With r²SCAN, we obtain for Ga2Pb (space group P-3m1, No. 164) a unit cell volume of 70.94 Å³ and a number of atoms in the cell of 3. Calculations on BaIrAgIn2 (space group I4mm, No. 107) with PBEsol yield a unit cell volume of 244.2 Å³ and a number of formula units Z of 2. Calculations on K2TaO3(OH) (space group Cm, No. 8) with r²SCAN yield a unit cell volume of 213.4 Å³, a number of formula units Z of 2 and a volume per atom of 13.34 Å³. Calculations on AgPt (space group P4/mmm, No. 123) with PBEsol yield a unit cell volume (Z = 1) of 31.42 Å³ and a volume per atom of 15.71 Å³. Calculations on V2CO (space group R-3m, No. 166) with LDA yield a unit cell volume (hexagonal axes) of 105.4 Å³, a number of atoms in the cell of 12 and a volume per atom of 8.787 Å³. Calculations on LaPtGe (space group I4_1md, No. 109) with r2SCAN+rVV10 yield a unit cell volume of 273.4 Å³ and a number of atoms in the cell of 12. Calculations on Ca2ZnAl3 (space group R-3m, No. 166) with MACE-MPA-0 (machine-learned potential) yield a unit cell volume (hexagonal axes, Z = 3) of 375.1 Å³. Calculations on CsHgBr3 (space group Pm-3m) with r2SCAN+rVV10 yield a unit cell volume (Z = 1) of 171.0 Å³. Calculations on alpha-Ca with revTPSS yield a unit cell volume (4 atoms) of 167.9 Å³. With SevenNet-0 (machine-learned potential), we obtain for CaNi2P4 (space group Fddd, No. 70) a unit cell volume (Z = 8) of 922.3 Å³. Calculations on KAg2PS4 (space group I-42m) with r2SCAN+rVV10 yield a unit cell volume (16 atoms) of 353.4 Å³. Calculations on KNa2VO4 (space group I-42m) with r²SCAN yield a unit cell volume (16 atoms) of 238.7 Å³ and a volume per atom of 14.92 Å³. Calculations on YAg7O12 (space group Im-3, No. 204) with SevenNet-l3i5 (machine-learned potential) yield a unit cell volume (Z = 2) of 506.3 Å³. With PET-OMat-S (machine-learned potential), we obtain for MoCo5 (space group P-62m, No. 189) a unit cell volume (Z = 1) of 67.57 Å³ and a volume per atom of 11.26 Å³. Calculations on Ba2LuAsO6 (space group Fm-3m, No. 225) with PBEsol yield a unit cell volume of 531.3 Å³ and a number of formula units Z of 4. With r²SCAN, we obtain for Zr2TaSi2 (space group P4/mbm, No. 127) a unit cell volume of 176.2 Å³ and a number of formula units Z of 2.